Calculated properties

Task: estimate the r2SCAN+rVV10 result for Cs5LiAs2 in No. 194.
Answer: unit-cell volume 679.7 Å³ and number of formula units Z 2

Task: estimate the r2SCAN meta-GGA result for BaSc5Ru4 in No. 129.
Answer: unit-cell volume 468.8 Å³ and number of formula units Z 2

Task: estimate the PET-OMAD-S (machine-learned potential) result for ZrSi3C4 in Amm2.
Answer: unit-cell volume (Z = 2) 188.9 Å³

Q: What does HSE06+D3 give for KC2N5H4O6 in No. 1?
A: The unit-cell volume is 209.4 Å³ and the number of formula units Z is 1.

Task: estimate the r2SCAN+rVV10 result for ordered Mg0.2Cd0.4Zn0.4O in No. 160.
Answer: unit-cell volume (hexagonal axes) 399.5 Å³ and number of atoms in the cell 30

Task: estimate the GGA-PBE result for MnTiAsSb in No. 156.
Answer: unit-cell volume (Z = 1) 75.42 Å³ and volume per atom 18.85 Å³

Q: What does r2SCAN+rVV10 give for CrOCl (chromium(III) oxychloride) in No. 87?
A: The unit-cell volume is 359.8 Å³, the number of formula units Z is 8 and the volume per atom is 14.99 Å³.

Task: estimate the r2SCAN+rVV10 result for NaSnN in P63mc.
Answer: unit-cell volume 104.3 Å³ and number of formula units Z 2

Task: estimate the MACE-MPA-0 (machine-learned potential) result for HfTiVTa2C5 in Pm.
Answer: unit-cell volume (20 atoms) 216.9 Å³

Q: What does r2SCAN+D4 give for WSeS (tungsten sulfoselenide) in No. 164?
A: The unit-cell volume (Z = 2) is 116.9 Å³.

Q: What does r2SCAN meta-GGA give for Ba12Zn6In in No. 204?
A: The unit-cell volume is 1623 Å³ and the number of formula units Z is 2.

Q: What does GGA-PBE give for Si3C2Ge in No. 119?
A: The unit-cell volume is 160.7 Å³ and the number of formula units Z is 2.

Q: What does r2SCAN meta-GGA give for LaNiGeN in No. 129?
A: The unit-cell volume (Z = 2) is 128.2 Å³ and the volume per atom is 16.03 Å³.

Q: What does GGA-PBEsol give for Nb6ZnBi2 in P-62m?
A: The unit-cell volume (9 atoms) is 171.6 Å³.

Task: estimate the LDA+SOC result for TaZnAl2 in No. 119.
Answer: unit-cell volume (8 atoms) 120.2 Å³

Q: What does rev-vdW-DF2 give for Ge2In2S5 in P-3m1?
A: The unit-cell volume is 193.0 Å³ and the number of atoms in the cell is 9.

Q: What does GGA-PBE give for GeSi3 in No. 156?
A: The unit-cell volume is 85.02 Å³, the number of formula units Z is 1 and the volume per atom is 21.26 Å³.

Task: estimate the PET-MAD-S 1.6 (machine-learned potential) result for stannite Cu2CdSnSe4 in I-42m.
Answer: unit-cell volume 393.5 Å³, number of atoms in the cell 16 and volume per atom 24.59 Å³

Q: What does r2SCAN+D3(BJ) give for C30H18 in No. 15?
A: The unit-cell volume (Z = 4) is 1914 Å³.

Q: What does GGA-PBEsol give for Cs2PbSnF6 in No. 123?
A: The unit-cell volume is 215.5 Å³, the number of formula units Z is 1 and the volume per atom is 21.55 Å³.

Task: estimate the r2SCAN+rVV10 result for La5In3Br in No. 193.
Answer: unit-cell volume 571.1 Å³ and number of formula units Z 2

Task: estimate the HSE06 hybrid DFT result for LiAgPbMnCl6 in No. 146.
Answer: unit-cell volume (hexagonal axes, 30 atoms) 769.2 Å³

Task: estimate the MACE-MPA-0 (machine-learned potential) result for YLu3O8 in No. 8.
Answer: unit-cell volume 299.4 Å³, number of atoms in the cell 24 and volume per atom 12.48 Å³

Task: estimate the r2SCAN meta-GGA result for ThNiAs in No. 109.
Answer: unit-cell volume (Z = 4) 236.0 Å³

Task: estimate the r2SCAN meta-GGA result for YScLu4Ta2O14 in No. 12.
Answer: unit-cell volume 551.6 Å³ and number of atoms in the cell 44

Task: estimate the rVV10 result for WSeTe in No. 6.
Answer: unit-cell volume 146.5 Å³, number of atoms in the cell 6 and volume per atom 24.41 Å³

Q: What does GFN1-xTB (tight binding) give for ordered In0.2Al0.6Ga0.2P0.2As0.8 in No. 8?
A: The unit-cell volume is 453.4 Å³ and the number of atoms in the cell is 20.

Task: estimate the GGA-PBEsol result for Fr3RbCuAg3 in Fmmm.
Answer: unit-cell volume (64 atoms) 2502 Å³

Task: estimate the PET-MAD-S 1.6+D3(BJ) (machine-learned potential) result for In2Ga3YN6 in No. 156.
Answer: unit-cell volume 165.0 Å³ and number of formula units Z 1

Q: What does GGA-PBE give for VFe2Sn in No. 139?
A: The unit-cell volume (8 atoms) is 109.2 Å³ and the volume per atom is 13.65 Å³.

Q: What does PET-MAD-S 1.6 (machine-learned potential) give for La2Pt2Pd2P3 in No. 119?
A: The unit-cell volume (Z = 2) is 340.4 Å³.

Q: What does vdW-DF-cx give for BeHg3S2Se2 in No. 42?
A: The unit-cell volume is 765.6 Å³ and the number of atoms in the cell is 32.